Calculated properties

[GGA-PBEsol] BI₂Zr₂ (P3̄m1): resistivity of a square wire of width 8 nm at 300 K = 40.9 uOhm cm
[r²SCAN] CuLa (Pnma): ρ_calc = 6.84 g/cm³, decomposition energy (negative if stable) = -17 meV atom⁻¹, cohesion energy = 4.08 eV/atom, N(EF) = 0.60 per eV per atom
[r²SCAN] SrPbTi2O6 (P4/mmm), at 9 GPa: hole effective mass (harmonic mean over directions) = 0.841 m0
[BLYP] full-Heusler Ga₂IrLi: formation energy from the elements = -0.5 eV/atom
[r²SCAN] Mg5Ir2Pt (P4/nmm): V/N = 16 Å³ per atom
[HSE] Al₂AsInP₂ (P3m1), lead-on-indium substitution, 1 of 4 replaced (remark: doubtful): calculated max. energy gap near EF = 0.731 eV, total spin moment ms of the cell = 0.500 Bohr magnetons, maximum local spin moment = 0.078 Bohr magnetons
[GGA-PBE] Al₂As₂InSb (I4̄m2): CBM effective mass = 0.05 m0
[r²SCAN] GdNiSi (Pnma): max. atomic moment = 7.06 Bohr magnetons, net magnetization = 0.00 T, magnitude of the spin polarisation of the Fermi-level density of states = 0.0 %, lowest energy among non-FM spin configurations, referenced to FM = -4 meV per magnetic atom
[GGA-PBEsol] TaNbCN (Pmm2): lowest optical phonon frequency at Γ (imaginary shown as negative) = 169.1 cm^-1, EPC constant λ = 0.438, electronic mean free path at T = 300 K = 5.144 nm
[PET-OMat-S+D3(BJ) (machine-learned potential)] AlGaO₃ (R3c), (112̄0) slab, film thickness 9.9 Å: γ_surf = 2.0 J m⁻²
[HSE] ordered ZnTe₀.₂Se₀.₈ (I4̄): calculated bandgap = 2.4 eV
[r²SCAN] tetragonal AgO₃Ta: ρ_calc = 9.21 g/cm³, decomposition energy (negative if stable) = 2 meV atom⁻¹, cohesion energy = 6.10 eV/atom; vs experiment: AgO3Ta (perovskite type): density = 9.244 g/cm³ (X-ray cell volume)
[r²SCAN] F₆HfK₂ (Cccm): V/N = 15 Å³ per atom
[PBE+D3(BJ)] zinc blende CdSe (F4̄3m), +1.6% (001) biaxial strain: energy difference ΔE with respect to the unstrained lattice = 1.646 meV atom⁻¹, ⟨σ∥⟩ (tension positive) = 0.529 GPa
[r2SCAN+rVV10] HAsO3 (Cc): formation energy from the elements = -1.2 eV/atom
[GGA-PBEsol] AlLaPt₂ (Cmcm): formation energy from the elements = -1.1 eV/atom
[HSE] O₉P₂Si₂ (P1̄): calculated direct gap Eg^dir = 7.73 eV
[r²SCAN] Ca₂N₄SiTh (I4̄2d): V/N = 14 Å³ per atom
[r2SCAN+rVV10] GaInS₃ (Cmc2₁): calculated Kane energy EP of the lowest direct interband transition = 2.83 eV
[r²SCAN] LiMgPd₂ (P4/mmm): ρ_calc = 7.09 g/cm³, decomposition energy (negative if stable) = 6 meV atom⁻¹, cohesion energy = 3.46 eV/atom, N(EF) = 0.18 per eV per atom
[revPBE] NiAs-type PtSn (P63/mmc): density of states within about 0.2 eV of the Fermi energy = 0.356 states/eV per atom, Fermi-surface average of vF = 10.59 10⁵ m/s
[HSE] Cu₂Se₄TiZn (I4̄2m): calculated direct gap Eg^dir = 1.59 eV
[r2SCAN+U] FeLiNi₂O₆ (R3̄): formation energy from the elements = -1.2 eV/atom
[LAK] filled skutterudite As₁₂LaOs₄: density of states within about 0.4 eV of the Fermi energy = 0.294 states/eV per atom
[GGA-PBE] LiMgPtSb (F4̄3m): ρ_calc = 8.27 g/cm³, decomposition energy (negative if stable) = 104 meV atom⁻¹, cohesion energy = 3.44 eV/atom, N(EF) = 0.12 per eV per atom
[GGA-PBE] Mg4Pd3Bi (P4/mmm): formation energy from the elements = -0.5 eV/atom
[rVV10] SnCuO2 (P4mm), sheet, 1 layer: energy of cleavage = 0.4 J m⁻²
[GGA-PBE] zinc blende GaP (F4̄3m), at p = 1 GPa: hole effective mass (harmonic mean over directions) = 0.218 m0; vs experiment: GaP (sphalerite, F-43m) at ambient pressure: hole mass = 0.67 m_e
[PET-OMat-S (machine-learned potential)] PdPtSr (Imma), m/n superlattice, m = 1, n = 1: V/N = 21 Å³ per atom
[GGA-PBEsol] SeZn (P6₃/mmc) (remark: doubtful): density of states within about 0.2 eV of the Fermi energy = 0.101 states/eV per atom
[GGA-PBEsol] TiSiC2 (R3m), +2% uniaxial strain along [1-100]: average lateral strain = -0.461 %
[GGA-PBE] Fe₂Sc (Fd3̄m): ρ_calc = 6.19 g/cm³, decomposition energy (negative if stable) = -115 meV atom⁻¹, cohesion energy = 4.93 eV/atom, N(EF) = 0.78 per eV per atom